When Mn2Rh5SiB2 [P4/mbm] is calculated with r²SCAN, the elastic constant (C11) is 364 GPa, the elastic constant (C12) is 180 GPa, the elastic constant (C13) is 145 GPa, the elastic constant (C33) is 434 GPa, the elastic constant (C44) is 108 GPa and the elastic constant (C66) is 100 GPa.